Computed values

formula; symmetry; system; functional; thin-film refractive index (n) at λ = 365 nm; k (film, λ = 365 nm)
ScHf2Ir2PtBiSb2; Imm2; gap: G0W0, wavelength: 365, period: 100, width: 30, height: 150; r2SCAN with the gap of G₀W₀@r2SCAN, with independent particles; 3.85; 2.56
Ba3Ge6N4O9; P3; gap: G0W0, wavelength: 365, pitch: 164, height: 292; r2SCAN with the gap of G₀W₀@r2SCAN, with independent particles; 1.85; 0.00
Mg3Sc4Zn; P4/mmm; gap: HSE06, wavelength: 365, period: 100, width: 30, height: 150; PBEsol, with independent particles; 1.52; 1.88
In2O7V2; C2/m; gap: G0W0, wavelength: 365, period: 100, width: 30, height: 150; r2SCAN+U with the gap of VASP's G₀W₀@r2SCAN, with independent particles; 2.05; 0.17